1. Al3Ru2MnTi3 (#189): r2SCAN plasma frequency 2.43 eV, rms Fermi velocity 2.76 ×10⁵ m/s, resistivity times mean free path 24.4 ×10⁻¹⁶ Ω m², lowest plasma frequency 2.00 eV, highest plasma frequency 3.11 eV, resistivity times mean free path along best axis 16.8 ×10⁻¹⁶ Ω m²
2. Mo2AlSi3 (P4mm): r2SCAN nearest neighbours (Mo–Si) 2.57 Å, nearest neighbours (Al–Si) 2.65 Å
3. TiZrAm2O6 (#87): r2SCAN+U spin polarisation of current 100 %
4. B3AlN2As2 (#8): PET-OMat-S (machine-learned potential) formation energy -0.19 eV per atom
5. Ga4InSb5 (#160): r2SCAN+rVV10 mean phonon frequency 141 cm-1, Debye temperature of the mean phonon frequency 270 K, widest phonon gap 10 cm-1, zero point energy 26.1 meV/atom, isochoric specific heat at 298 K 0.237 J/(g K)
6. SrHfS3 (C2/m): r2SCAN formation energy -2.04 eV per atom
7. CaS (100) (Fm-3m)/Sb2Se3 (101) (Pnma) interface, fit 2: r2SCAN+rVV10 work of separation 0.354 J/m², shortest distance across 3.02 Å, interface dipole -0.536 eV
8. Y6PdS4 (Cmcm): r2SCAN nearest neighbours (Y–S) 2.74 Å, nearest neighbours (Y–Pd) 2.85 Å
9. KFeCr2O9 (#11): r2SCAN+U mean electron effective mass 1.80 electron masses
10. Ni12BaB6 (#166): r2SCAN nearest neighbours (Ni–B) 2.02 Å, nearest neighbours (Ba–Ni) 3.17 Å
11. InPt2MgLi4 (#115): r2SCAN reflectance (450 nm) 53 %, reflectance (550 nm) 76 %, reflectance (633 nm) 78 %, reflectance (650 nm) 78 %
12. YAsO3 (R-3): r2SCAN+rVV10 electrons per atom (filled shells, Y 4d) 1.2, band centre from the valence band top (filled shells, Y 4d) -2.71 eV, electrons per atom (filled shells, As 4s) 1.3, band centre from the valence band top (filled shells, As 4s) -6.37 eV, electrons per atom (filled shells, As 4p) 1.7, band centre from the valence band top (filled shells, As 4p) -3.30 eV
13. Mo5AlO9 (#147): r2SCAN+U formation energy -2.15 eV per atom
14. UNaO4 (#166), +1.2% (0001) biaxial strain: PBEsol (remark: without LO-TO splitting) highest zone-center phonon frequency 745 cm⁻¹
15. CoMnAs6 (#12): r2SCAN volume 18.4 Å³ per atom
16. Mn2Gd2Si2C (#12): r2SCAN bulk modulus 96 GPa
17. Sr2MgRh4Ga3 (P-4m2): r2SCAN colour CIELAB (L*) 80, colour CIELAB (a*) 1, colour CIELAB (b*) 4, colour CIELAB (C*) 4
18. CrIn2S4 (#74), at a temperature of 300 K: r2SCAN median free path (heat carriers) 89 nm, median speed (heat carriers) 2.5 km/s, median lifetime (heat carriers) 27 ps
19. ThCr2KO8 (#5): r2SCAN+U site moments (Cr) 0.42 μB
20. Ag2TeS (#1): r2SCAN+rVV10 energy above hull 68 meV/atom, cohesive energy 3.00 eV/atom, density 6.60 g/cm³, formation energy with spin-orbit coupling -0.012 eV/atom
21. Tl5Sb2Br12 (#12): r2SCAN+rVV10 volume 34.1 Å³ per atom
22. ZnInGaO4 (R3m), Ge on Zn's site, in the growth that favours it most: r2SCAN with HSE06 band edges (remark: further charges may be stable) formation energy with Fermi level at valence band top (charge +2) -5.27 eV, formation energy with Fermi level at valence band top (charge +1) -2.37 eV, formation energy with Fermi level at valence band top (charge 0) 0.61 eV
23. Ru2Ba3O7 (#139): r2SCAN+U density 6.98 g/cm³, energy above competing phases 22 meV/atom, states at Fermi level 0.17 per eV per atom
24. InZn3Ag4 (#71): r2SCAN interband ε2 (0.5 eV) 78, interband ε2 (0.75 eV) 65, interband ε2 (1 eV) 26, interband ε2 (1.25 eV) 24, interband ε2 (1.5 eV) 25, interband ε2 (2 eV) 23